Computed values

We ran r²SCAN on AgSc2 (#62) and found that its unit-cell volume is 260.5 Å³ and its number of formula units Z is 4.
When SSeW (#8) is calculated with PBE+D3(BJ), the unit-cell volume (Z = 4) is 224.5 Å³ and the volume per atom is 18.71 Å³.
When TaIr (P4/mmm) is calculated with r²SCAN, the unit-cell volume is 31.66 Å³, the number of atoms in the cell is 2 and the volume per atom is 15.83 Å³.
We ran HSEsol on Ga4MnNi5 (#123) and found that its unit-cell volume (Z = 1) is 118.2 Å³ and its volume per atom is 11.82 Å³.
When Ca3In11 (#71) is calculated with r²SCAN, the unit-cell volume is 757.7 Å³ and the number of formula units Z is 2.
We ran PET-OMat-S+D3(BJ) (machine-learned potential) on Sb8Se9Te3 (#6) and found that its unit-cell volume is 556.1 Å³ and its number of atoms in the cell is 20.
We ran r²SCAN+D3(BJ) on Ca2TlTaO6 (P4/mmm) and found that its unit-cell volume is 139.6 Å³ and its number of formula units Z is 1.
We ran PET-OMat-S (machine-learned potential) on NiCu3Al3 (R3m) and found that its unit-cell volume (hexagonal axes) is 273.8 Å³ and its number of atoms in the cell is 21.